First-principles data

monoclinic Ti4GeSb7 [Pm, monoclinic] by r2SCAN meta-GGA -> number of 5s electrons per antimony atom in filled states 1.7, centre of gravity of the occupied Sb 5s states with respect to the Fermi energy -9.61 eV, number of 5p electrons per antimony atom in filled states 3.4, centre of gravity of the occupied Sb 5p states with respect to the Fermi energy -3.43 eV